We ran r2SCAN+rVV10 on orthorhombic KF·2H2O (Pmc21) and found that its pressure shift rate of the highest-frequency vibrational mode is 4.6 cm-1/GPa, its mode Grüneisen parameter γ(ω_max) is 0.03, its minimum mode Grüneisen parameter for frequencies at or above 50 cm-1 is -1.1 and its bulk modulus B is 26 GPa.

We ran r2SCAN+U on trigonal SrZnCoF6 (P-31c) and found that its pressure shift rate of the highest-frequency vibrational mode is 8.0 cm-1/GPa, its mode Grüneisen parameter γ(ω_max) is 1.29, its minimum mode Grüneisen parameter for frequencies at or above 50 cm-1 is -4.7 and its bulk modulus B is 74 GPa.

We ran r2SCAN on cubic palladium diarsenide (Pa-3) and found that its pressure shift rate of the highest-frequency vibrational mode is 2.7 cm-1/GPa, its mode Grüneisen parameter γ(ω_max) is 1.23, its minimum mode Grüneisen parameter for frequencies at or above 50 cm-1 is 0.8 and its bulk modulus B is 122 GPa.

When cubic nickel orthotitanate (Fd-3m) is calculated with r2SCAN+U, the pressure shift rate of the highest-frequency vibrational mode is 4.3 cm-1/GPa, the mode Grüneisen parameter γ(ω_max) is 1.09, the minimum mode Grüneisen parameter for frequencies at or above 50 cm-1 is -0.1 and the bulk modulus B is 196 GPa.

When hexagonal delafossite copper scandium oxide is calculated with r2SCAN, the pressure shift rate of the highest-frequency vibrational mode is 5.9 cm-1/GPa, the mode Grüneisen parameter γ(ω_max) is 1.13, the minimum mode Grüneisen parameter for frequencies at or above 50 cm-1 is -3.7 and the bulk modulus B is 143 GPa.

When orthorhombic bismuth tungsten oxide (Aea2) is calculated with r2SCAN, the pressure shift rate of the highest-frequency vibrational mode is 7.7 cm-1/GPa, the mode Grüneisen parameter γ(ω_max) is 0.54, the minimum mode Grüneisen parameter for frequencies at or above 50 cm-1 is -1.9 and the bulk modulus B is 69 GPa.

We ran r2SCAN on orthorhombic calcium hafnium oxide (Pnma) and found that its pressure shift rate of the highest-frequency vibrational mode is 4.6 cm-1/GPa, its mode Grüneisen parameter γ(ω_max) is 0.99, its minimum mode Grüneisen parameter for frequencies at or above 50 cm-1 is 0.32 and its bulk modulus B is 170 GPa.

When vysotskite (PdS) (P42/m) is calculated with r2SCAN, the pressure shift rate of the highest-frequency vibrational mode is 5.0 cm-1/GPa, the mode Grüneisen parameter γ(ω_max) is 1.59, the minimum mode Grüneisen parameter for frequencies at or above 50 cm-1 is 0.2 and the bulk modulus B is 124 GPa.